Computed values

InS (indium monosulfide) (space group R3m, no. 160), (0001) in-plane biaxial strain of -3.6%, no out-of-plane cell relaxation by HSE06+D3(BJ) → calculated band gap 2.26 eV [measured: unstrained InS (orthorhombic, Pnnm): band gap = 2.07 eV (4.2 K)]
In8 Mg2 Zn1 (space group P4/mmm, no. 123) by DFT-r2SCAN → interband ε2 (3 eV) 4.9, interband ε2 (5 eV) 1.1
RbBiCu2Cl6 (space group R-3) by r²SCAN shifted to the HSE06 gap + SOC → calculated onset above band gap 0.06 eV, onset of direct absorption at 10 per μm 2.79 eV, direct absorption at 589 nm 0.00 per μm, efficiency of an ideal solar cell 0.5 μm thick by direct absorption 8.4 %
Ag1 Ba1 Te3 Y1 (space group Cmcm, no. 63) by DFT-r2SCAN (remark: without LO-TO splitting) → highest zone-center phonon 161 cm-1
Mg5 Rh3 (space group Cmmm, no. 65) by DFT-r2SCAN → interband ε2 (3 eV) 8.2, interband ε2 (5 eV) 4.3
CaB6O10 (space group P21/c) by DFT-r2SCAN → rms displacement along one axis at 0 K (Ca) 0.052 Å, rms displacement along one axis at 0 K (B) 0.053 Å, rms displacement along one axis at 0 K (O) 0.057 Å
Cu4Al (space group P213), at 600 K by DFT-r2SCAN → cubic forces at classical thermal displacements percent of harmonic 26, four phonon percent of heat carrying phonons scattering 14, tunnelling percent of conductivity 31
Rh2 Zn1 Zr3 (space group P4/mmm, no. 123) by DFT-r2SCAN → mean Bader charge (Zr) 1.43 e, mean Bader charge (Rh) -1.63 e, mean Bader charge (Zn) -1.03 e